Computed values

r2SCAN + SOC predicts that electrons in CeHf7O16 (P-1) (remark: The electrons are so heavy that they may hop rather than move in bands, which the calculation assumes) has a highest power factor over relaxation time (300 K) of 0.15 ×10¹⁰ W/(m K² s), a highest power factor over relaxation time (600 K) of 0.087 ×10¹⁰ W/(m K² s) and a highest power factor over relaxation time (900 K) of 0.067 ×10¹⁰ W/(m K² s).